Calculated properties

KNaGa2Bi2Sb6 (Pmn21) by r²SCAN+rVV10 -> volume of the conventional unit cell (24 atoms) 764.4 Å³